TiCuKBr6 (C2, monoclinic) was studied in r2SCAN+rVV10, where its unit-cell volume (Z = 2) equals 546.3 Å³ and its volume per atom equals 30.35 Å³.
tungsten carbide (P6_3/mmc, hexagonal) was studied in r2SCAN meta-GGA, where its unit-cell volume equals 40.88 Å³, its number of formula units Z equals 2 and its volume per atom equals 10.22 Å³.
Within PET-MAD-S 1.6 (machine-learned potential), SrBaSeTe (R3m, rhombohedral) is found to have a unit-cell volume (hexagonal axes) of 442.0 Å³ and a number of atoms in the cell of 12.
NaLiWO4 (Imma) was studied in r2SCAN meta-GGA, where its unit-cell volume equals 341.0 Å³, its number of formula units Z equals 4 and its volume per atom equals 12.18 Å³.
InAl2P2As (P3m1) was studied in DFT-LDA, where its unit-cell volume equals 134.0 Å³, its number of atoms in the cell equals 6 and its volume per atom equals 22.34 Å³.
Within r2SCAN0, Al3InP2As2 (R3m, rhombohedral) is found to have a unit-cell volume (hexagonal axes) of 544.1 Å³, a number of atoms in the cell of 24 and a volume per atom of 22.67 Å³.
Within r2SCAN+rVV10, palladium(II) bromide (C2/m, monoclinic) is found to have a unit-cell volume (Z = 2) of 160.6 Å³ and a volume per atom of 26.76 Å³.
Within DFT (PBEsol), PtFeBa2O6 (Fm-3m, cubic) is found to have a unit-cell volume of 504.6 Å³ and a number of atoms in the cell of 40.